DFT results

HfZr2TiMo2O12 (P1) by SevenNet-l3i5 (machine-learned potential) → v_t (polycrystal) 3.118 km s⁻¹, Debye temperature Θ_D from the average sound velocity 462.7 K
MgScCu2Ag2 (Imm2) by PET-OMat-S (machine-learned potential) → v_t (polycrystal) 2.231 km s⁻¹, Debye temperature Θ_D from the average sound velocity 289.0 K
Ga2Al2S2Te3Se (P1) by PET-OMAD-S (machine-learned potential) → v_t (polycrystal) 2.004 km s⁻¹, Debye temperature Θ_D from the average sound velocity 220.0 K
Cr7Pb (I4/mmm) by r2SCAN meta-GGA (remark: doubtful: it relaxed to a cell whose proportions differ from the given one's by over 8%) → v_t (polycrystal) 2.909 km s⁻¹, Debye temperature Θ_D from the average sound velocity 379.7 K
Cu2Au3Sn (C2/m) by PET-OMAD-S (machine-learned potential) → v_t (polycrystal) 0.986 km s⁻¹, Debye temperature Θ_D from the average sound velocity 132.0 K
Au3AlGa2Se6 (C2/m) by GGA-PBEsol → v_t (polycrystal) 1.437 km s⁻¹, Debye temperature Θ_D from the average sound velocity 169.9 K
Al2SeSTe (Cc) by PET-OMAD-S+D3(BJ) (machine-learned potential) → v_t (polycrystal) 2.367 km s⁻¹, Debye temperature Θ_D from the average sound velocity 267.1 K
Ta2VMo3 (R-3m) by PET-OMAD-S (machine-learned potential) → v_t (polycrystal) 2.290 km s⁻¹, Debye temperature Θ_D from the average sound velocity 304.5 K